Crystal & Symmetry & Functional & Result \\
\hline
Ga5Au13 & Pm & r2SCAN meta-GGA & volume 17.0 Å³/atom \\
NbTa3Rb4O12 & Im-3m & vdW-DF2 & mean electron effective mass 0.45 m_e \\